{"compound": "BaZn(BO₃)F", "space_group": "P6̄, no. 174", "system": "(112̄2) surface", "method": "DD-RSH-CAM, as a correction to r²SCAN+rVV10", "remark": "a learned potential puts a cut that couldn't be used 0.19 J/m² lower", "surface DD-RSH-CAM ionization potential [eV]": 8.32, "depth of the DD-RSH-CAM conduction band minimum below the vacuum level [eV]": 0.54}